DFT results

Within GGA-PBE, zinc-blende GaAs (F-43m) is found to have a volume of the unit cell of 189.8 Å³ and a number of formula units Z of 4.

LaYSc2Au4Ga4 (C2/m, monoclinic) was studied in GGA-PBEsol, where its volume of the unit cell equals 475.0 Å³ and its number of atoms in the cell equals 24.

Within PET-MAD-S 1.6 (machine-learned potential), rock-salt InP (Fm-3m) is found to have a volume of the unit cell of 165.6 Å³, a number of atoms in the cell of 8 and a volume per atom of 20.70 Å³.

Li2CuO2 (Immm, orthorhombic) was studied in CHGNet 0.3.0 (machine-learned potential), where its volume of the unit cell (Z = 2) equals 101.2 Å³.

La2CoSi (P63/mmc, hexagonal) was studied in r²SCAN, where its volume of the unit cell equals 223.5 Å³ and its number of formula units Z equals 2.

Cd4BeTe5 (R3m, rhombohedral) was studied in PET-MAD-S 1.6 (machine-learned potential), where its volume of the unit cell (hexagonal axes) equals 978.7 Å³, its number of atoms in the cell equals 30 and its volume per atom equals 32.62 Å³.

Sr2CuNiO4 (P42/mcm, tetragonal) was studied in r²SCAN, where its volume of the unit cell (16 atoms) equals 211.8 Å³.

Pt2Pd2GeSi (Pmmm, orthorhombic) was studied in SevenNet-l3i5 (machine-learned potential), where its volume of the unit cell equals 98.24 Å³, its number of formula units Z equals 1 and its volume per atom equals 16.37 Å³.

Within r2SCAN+rVV10, TiSeTe (C2/m, monoclinic) is found to have a volume of the unit cell of 298.0 Å³, a number of atoms in the cell of 12 and a volume per atom of 24.83 Å³.

Within PET-OMat-S (machine-learned potential), Pt2Pd2Cd (Immm) is found to have a volume of the unit cell of 162.3 Å³ and a number of atoms in the cell of 10.

Ru3Si2 (P-3m1, trigonal) was studied in GGA-PBEsol, where its volume of the unit cell (5 atoms) equals 68.62 Å³ and its volume per atom equals 13.72 Å³.

Within SevenNet-0+D3(BJ) (machine-learned potential), Cu2ScInW4O16 (C2, monoclinic) is found to have a volume of the unit cell of 566.6 Å³ and a number of formula units Z of 2.

Within r2SCAN+rVV10, SrNi2Cd (R-3m) is found to have a volume of the unit cell (hexagonal axes) of 252.3 Å³ and a number of atoms in the cell of 12.

antifluorite K2Te was studied in r²SCAN, where its volume of the unit cell (12 atoms) equals 547.8 Å³ and its volume per atom equals 45.65 Å³.

Within r²SCAN, WNiB2 (Pnma) is found to have a volume of the unit cell of 145.3 Å³, a number of formula units Z of 4 and a volume per atom of 9.080 Å³.

Within GGA-PBE, AuIn (P4/mmm, tetragonal) is found to have a volume of the unit cell (2 atoms) of 42.91 Å³.